DFT results

## In2TeS (space group No. 69)
DFT-r2SCAN results
unit cell volume: 965.5 Å³
number of formula units Z: 8